Formula	Method	Spacing [Å]
In$_2$O$_3$(0001) (corundum structure) covered by Re(0001)	r2SCAN+rVV10	2.17
TiO$_2$(110) (rutile structure) covered by Ag(111)	r2SCAN+rVV10	2.02
LaScO$_3$(100) (orthorhombic perovskite type) covered by Nb(110)	r2SCAN+rVV10	1.51
AgMg(110) on AlF3(11−20) (rhombohedral trifluoride structure)	r2SCAN+rVV10	1.60
Pt(111) on TiSi2(010) (C54 structure)	r2SCAN+rVV10	1.70
PtSi(210) (MnP type) covered by Ru(0001)	r2SCAN+rVV10	1.62
Al-terminated LiAlO$_2$(101) (γ-LiAlO2 type) covered by TiN(001)	r2SCAN+rVV10	1.86
Ca-terminated CaSnO$_3$(010) (orthorhombic perovskite type) covered by Rh(001)	r2SCAN+rVV10	2.23